According to DD-RSH-CAM, TiNBr (titanium nitride bromide) (No. 166) (-3% uniaxial strain along [11-20], other dimensions held) has a calculated smallest direct gap of 2.650 eV. At the hybrid DFT (HSE06) level, CuInBr4 (No. 12) (-1.2% biaxial strain in the (100) plane) (remark: doubtful: the differences between the cells may be largely numerical noise or rounding) shows a calculated smallest direct gap of 1.061 eV. According to HSE12s+SOC, C4H4GaI3N2 (No. 2) (+1.6% biaxial strain in the (001) plane, other dimensions held) has a calculated smallest direct gap of 3.220 eV. At the hybrid DFT (HSE06) level, ScInZnSe3 (No. 63) shows a calculated smallest direct gap of 2.070 eV. According to GW (G0W0 from r2SCAN), Pb2ZrSnO6 (Pmm2) (+2% biaxial strain in the (001) plane) has a calculated smallest direct gap of 3.767 eV. According to evGW@r2SCAN, KIrS2 (R3m) (+1.5% uniaxial strain along [0001]) has a calculated smallest direct gap of 2.407 eV. At the DFT (r2SCAN) level, In3Al2AsSb4 (Imm2) (on the lattice of In3Ga2AsSb4) shows a calculated smallest direct gap of 0.562 eV. According to hybrid DFT (HSE06), CaInSiH (No. 156) has a calculated smallest direct gap of 1.724 eV. At the LC-ωPBE level, rutile titanium dioxide (No. 136) (+3.6% shear strain between [110] and [001]) shows a calculated smallest direct gap of 8.755 eV. Measurements on unstrained TiO2 (rutile, P42/mnm) find a smallest direct gap of 3.2 eV. According to GW (G0W0 from PBE), GaAlSb2 (No. 156) has a calculated smallest direct gap of 0.737 eV. According to DFT-PBEsol, BaSrY2O5 (No. 2) (-1.5% biaxial strain in the (001) plane) has a calculated smallest direct gap of 3.124 eV. At the evGW0@r2SCAN level, Ge4SeTe3 (No. 6) (+1.6% uniaxial strain along [100], other dimensions held) shows a calculated smallest direct gap of 0.455 eV.